DFT results

Within r²SCAN, RbCdZrF7 in Cmcm is found to have a total spin moment of 0.00 μB per formula unit. Within r²SCAN, K$_{3}$GaS$_{3}$ (potassium gallium sulfide) in P2$_{1}$/c is found to have a magnetic moment per formula unit of 0.00 μB. Within DFT-LDA, 2H-vanadium(IV) sulfide is found to have a magnetic moment of 0.00 μB/formula unit. Ti$_{3}$Ta$_{2}$Rh intermetallic in Cmmm was studied in r²SCAN, where its total spin moment equals 0.00 μB per formula unit. Within vdW-DF3-opt2, LuS$_{2}$H in Cmc2$_{1}$ is found to have a magnetic moment per formula unit of 0.00 μB. B$_{3}$Se$_{2}$S in P$\bar{3}$m1 was studied in r2SCAN+rVV10, where its net magnetic moment equals 0.00 μB/formula unit. Ca$_{2}$CuGa$_{3}$ intermetallic in Cm was studied in r²SCAN, where its total spin moment equals 0.00 μB/formula unit. B2 CoAl in Pm-3m was studied in PBE+D3, where its total magnetic moment per formula unit equals 0.00 μB. Within r²SCAN, Fe$_{13}$Si$_{3}$ (iron silicide) in Pm$\bar{3}$m is found to have a magnetic moment of 31.18 μB/formula unit. Within r²SCAN, Sc$_{7}$Mo$_{12}$TcO$_{48}$ (scandium molybdenum technetium oxide) in P1 (remark: the magnetic order is undecided) is found to have a total spin moment of 2.00 μB per formula unit. Within r²SCAN, Ca4Hf3TiO12 in R-3 is found to have a net moment per formula unit of 0.00 μB. Within r2SCAN+rVV10, Sc$_{2}$CdS$_{4}$ thiospinel is found to have a net moment per formula unit of 0.00 μB. Co2Pt9Cu in P4/mmm was studied in r²SCAN, where its magnetic moment per formula unit equals 0.00 μB. NaMnGa$_{2}$O$_{5}$ (sodium manganese gallium oxide) in C2/m was studied in r2SCAN+U, where its magnetic moment equals 0.00 μB per formula unit. Within r2SCAN+rVV10, C2H3AgN3O4Re in P-1, #2 is found to have a total magnetic moment of 0.00 μB per formula unit. LiLu$_{4}$Co intermetallic in F$\bar{4}$3m was studied in GGA-PBE, where its total magnetic moment per formula unit equals 0.00 μB. Within PBE0, CsCl-type strontium monoxide is found to have a net moment of 0.00 μB/formula unit. AgCoSe$_{2}$ (silver cobalt selenide) in I$\bar{4}$2d was studied in DFT-LDA, where its magnetic moment equals 0.00 μB/formula unit. MgFe$_{2}$As$_{2}$ (magnesium iron arsenide) in P2/c was studied in r²SCAN, where its magnetic moment equals 0.00 μB/formula unit. Co$_{3}$GaAl$_{3}$ intermetallic in R$\bar{3}$m was studied in r²SCAN (remark: other calculations of this phase find no net moment), where its net moment per formula unit equals 1.02 μB. Within r²SCAN, Pa$_{3}$SbN$_{4}$ in P4/mmm is found to have a net moment per formula unit of 0.00 μB. Within r²SCAN, Cd$_{2}$SnAs$_{4}$ (cadmium tin arsenide) in Pnma is found to have a total spin moment per formula unit of 0.00 μB. BaGeN$_{2}$ in Pbca was studied in HSE, where its magnetic moment per formula unit equals 0.00 μB. Fe$_{3}$GaN (iron gallium nitride) in Cmcm was studied in r²SCAN, where its magnetic moment per formula unit equals 2.46 μB. Ho2Ir5B4 in Fmmm was studied in r2SCAN+rVV10 (remark: 4f moments left out), where its total spin moment equals 0.00 μB per formula unit. Pd5GaI2 in I4/mmm was studied in r²SCAN, where its magnetic moment equals 0.00 μB per formula unit. Within r2SCAN+rVV10, MnV$_{2}$S$_{6}$ (manganese vanadium sulfide) in C2/m is found to have a total magnetic moment per formula unit of 5.02 μB. Cu2ZnSnS4 in I-42m was studied in r²SCAN, where its total spin moment equals 0.00 μB per formula unit. Cu$_{5}$Au$_{4}$Al intermetallic in P$\bar{1}$ was studied in r2SCAN+rVV10, where its total spin moment equals 0.00 μB per formula unit. Within r2SCANh, Ca2CuO3 in Immm (remark: in its own antiferromagnetic order) is found to have a net magnetic moment of 0.00 μB per formula unit. Within r²SCAN, Ti2TaN2 in I4/mmm is found to have a net moment of 0.00 μB/formula unit. Within r²SCAN, Dy$_{3}$Mg$_{2}$MoS$_{8}$ (dysprosium magnesium molybdenum sulfide) in P$\bar{4}$3m (remark: 4f moments left out) is found to have a net magnetic moment of 0.00 μB per formula unit.